Simulation summary

RaFe4S7 (P1) by r²SCAN → ρ 4.12 g/cc, cohesive energy E<sub>c</sub> 4.26 eV per atom
MnMgS<sub>3</sub> (No. 70) by r²SCAN+rVV10 → ρ 3.14 g/cc, cohesive energy E<sub>c</sub> 3.91 eV per atom
LaC<sub>9</sub> (No. 191) by r²SCAN → ρ 3.54 g/cc, cohesive energy E<sub>c</sub> 7.31 eV per atom, DOS(E<sub>F</sub>) 0.12 per eV per atom
ZrTiB4 (P6/mmm) by GGA-PBE → ρ 5.36 g/cc, E<sub>compound</sub> − E<sub>competing</sub> phases 17 meV per atom, cohesive energy E<sub>c</sub> 7.10 eV per atom, DOS(E<sub>F</sub>) 0.11 per eV per atom
AgI (No. 194) by r²SCAN+rVV10 → ρ 6.89 g/cc, E<sub>compound</sub> − E<sub>competing</sub> phases 23 meV per atom, cohesive energy E<sub>c</sub> 2.56 eV per atom [expt.: AgI (phase not stated): cohesive energy 109 kcal/mol; AgI (β): density 5.67 g/cm³ (β form or βγ mixture at ordinary temperature)]
AuSb8 (P-3m1) by GGA-PBEsol → ρ 7.74 g/cc, DOS(E<sub>F</sub>) 0.30 per eV per atom
Zn<sub>2</sub>CuCa<sub>2</sub>P<sub>3</sub> (No. 194) by r²SCAN+rVV10 → ρ 4.12 g/cc, E<sub>compound</sub> − E<sub>competing</sub> phases -1 meV per atom, cohesive energy E<sub>c</sub> 3.73 eV per atom
BeKBO<sub>3</sub> (No. 4) by r²SCAN+rVV10 → ρ 2.63 g/cc, E<sub>compound</sub> − E<sub>competing</sub> phases 33 meV per atom, cohesive energy E<sub>c</sub> 5.92 eV per atom
NiCaLiF<sub>6</sub> (No. 15) by r²SCAN → ρ 3.42 g/cc, E<sub>compound</sub> − E<sub>competing</sub> phases 11 meV per atom, cohesive energy E<sub>c</sub> 4.51 eV per atom
Ca<sub>3</sub>PN (No. 167) by r²SCAN+rVV10 → ρ 2.66 g/cc, E<sub>compound</sub> − E<sub>competing</sub> phases 10 meV per atom, cohesive energy E<sub>c</sub> 4.27 eV per atom
VBrF (No. 166) by r²SCAN+rVV10 → ρ 4.66 g/cc, E<sub>compound</sub> − E<sub>competing</sub> phases 156 meV per atom, cohesive energy E<sub>c</sub> 4.45 eV per atom
ThMg<sub>2</sub>Br<sub>6</sub> (No. 156) by r²SCAN+rVV10 → ρ 5.02 g/cc, E<sub>compound</sub> − E<sub>competing</sub> phases 3 meV per atom, cohesive energy E<sub>c</sub> 3.79 eV per atom
Cu<sub>3</sub>AsS<sub>3</sub> (No. 161) by r²SCAN → ρ 4.75 g/cc, cohesive energy E<sub>c</sub> 3.57 eV per atom [expt.: Cu3AsS3 (I-43m): density 4.5 g/cm³ (approximate)]
Mg2NiCu (Fm-3m) by GGA-PBE → ρ 4.76 g/cc, E<sub>compound</sub> − E<sub>competing</sub> phases 55 meV per atom, cohesive energy E<sub>c</sub> 2.93 eV per atom, DOS(E<sub>F</sub>) 0.44 per eV per atom
Ga<sub>5</sub>CoU (No. 123), spin polarization neglected by r²SCAN → ρ 9.16 g/cc, cohesive energy E<sub>c</sub> 3.79 eV per atom, DOS(E<sub>F</sub>) 0.386 per eV per atom [expt.: Ga5CoU (HoGa5Co type, P4/mmm): density 8.88 g/cm³ (single crystal, X-ray density, X-ray diffraction)]
WAlSr<sub>2</sub>O<sub>6</sub> (No. 139) by r²SCAN+U → ρ 6.84 g/cc, E<sub>compound</sub> − E<sub>competing</sub> phases 8 meV per atom